Calculated properties

| compound | space group | case | theory | remark | CBM depth below vacuum [eV] |
|---|---|---|---|---|---|
| In2GeS4 | C2/m | (100) surface, ending in half a plane of Ge over S, from the bulk band edges | HSE06 | - | 4.1 |
| (11$\bar{1}$) monoclinic Rb$_{8}$ZrMo$_{6}$O$_{24}$ surface | C2/m, no. 12 | a half layer of O termination above O, from the bulk band edges | r2SCAN | - | 1.8 |
| BiSb3SeTe5 | Cm | sheet, 2 layers | r2SCAN+D4 | doubtful | 4.2 |
| (001) monoclinic Mn$_{2}$Si(P$_{2}$O$_{7}$)$_{2}$ surface | C2/c, no. 15 | O termination above O and P, from the bulk band edges | r2SCAN+U | - | 3.3 |
| (10$\bar{1}$) double perovskite strontium yttrium tantalate surface | - | O termination above O and O, from the bulk band edges | HSE06 | - | 1.4 |
| Hf3N4 | C2/m | (001) surface, 16.2 Å film | TM | - | 4.1 |
| MgZn3O4 | Cm | (010) surface, ending in MgZn3O4 over MgZn3O4, from the bulk band edges | r2SCAN | - | 4.2 |
| (100) tetragonal MgZn$_{2}$SSe$_{2}$ surface | I$\bar{4}$m2, no. 119 | 7.9 Å film | LDA | - | 4.1 |
| (11$\bar{2}$0) trigonal InZnVF$_{6}$ surface | P312, no. 149 | 10.7 Å film | HISS | - | 3.4 |
| monoclinic HgTeSe$_{2}$ | C2/m, no. 12 | ultrathin sheet, 1 layer | r2SCAN+D3(BJ) | - | 3.8 |
| (101) orthorhombic Ba$_{3}$Al$_{2}$As$_{4}$ surface | Pnma, no. 62 | 2 Ba termination above BaAs, from the bulk band edges | HSE06 | - | 1.3 |
| FeAuF6 | R-3 | (11-20) surface, ending in F over F and F, from the bulk band edges | HSE06 | - | 7.3 |